DFT results

r2SCAN predicts that MgCd$_3$Ge$_2$Te$_3$Se$_3$ in R3m, #160 has an electronic part of the relative permittivity at the r²SCAN level of 12.01.
r²SCAN+SOC gives Ti$_6$RuTeSe in P-6, #174 a volume per atom of 16.9 Å3/atom.
r²SCAN+rVV10 with HSE06 band edges predicts that a $\mathrm{Zr_{La}}$ center in La$_2$CuGaSe$_5$ in Cmc2$_1$, #36 (site 4a at 0 0.12 0) (remark: further charges may be stable) has a (+/0) level relative to the valence band maximum of 1.27 eV and a (+/0) level's depth below the conduction band minimum of 0.13 eV.
r2SCAN predicts that Hf2Co2Ir2InGa in P-4m2 has a shear modulus of elasticity of 78.8 GPa, an E-modulus of 208 GPa, a Poisson's ratio (μ) of 0.32, a crystal density of 13.9 g/cm³, a modulus of hydrostatic compression of 190 GPa and an elastic anisotropy index Aᵁ of 0.63.
r²SCAN+rVV10 gives Sn$_2$SCl$_2$ in P2$_1$/m, #11 an energy separation between the two highest valence bands of 0.63 eV.
r²SCAN with HSE06 band edges gives a $\mathrm{Ni_{Ge}}$ center in Ca$_4$GeN$_4$ in P2$_1$/c, #14 a number of unpaired spins in charge state +3 of 1, a number of unpaired spins in charge state +1 of 1, a number of unpaired spins in charge state 0 of 2, a number of unpaired spins in charge state -1 of 3 and a number of unpaired spins in charge state -2 of 2.
r2SCAN predicts that La$_3$Ir$_4$Sn$_4$ in I-43m, #217 (remark: metallic, and in good metals electrons carry most of the heat) has a Pugh's ratio B/G of 3.60, a P-wave velocity V$_P$ of 4.01 km s⁻¹, a shear sound velocity of 1.81 km s⁻¹, a mean sound velocity v$_m$ of 2.04 km s⁻¹, a θ$_D$ of 211 K and a lower limit of lattice thermal conductivity of 0.51 W m⁻¹ K⁻¹.
r2SCAN predicts that SrNb$_6$Sn$_6$ in P6/mmm, #191 has a C$_{abs}$/V of a small sphere in water (400–700 nm) of 14 μm²/μm³ and a C$_{abs}$/V of a small sphere in water (700–1350 nm) of 5.4 μm²/μm³.